Computed values

Formula  Space group  Theory  ε′(633 nm)  Imaginary part of the dielectric function at 633 nm
Mg10ZnIn6  P-31m  r²SCAN  -30  19
La3Ni3Al  Cmcm  r²SCAN  -5.0  22
TiV4Ga  Cmmm  r²SCAN  1.5  22
Ba2BiSe4  Pbam  r²SCAN+rVV10  6.3  1.1
Y4Ni2InSi4  C2/m  r²SCAN  4.8  21
SrLa2Mg9  R-3m  r²SCAN  -14  16
MgZnGa  P-6m2  r²SCAN  9.8  55
La2YInO  P4/mmm  r²SCAN+rVV10  -7.4  18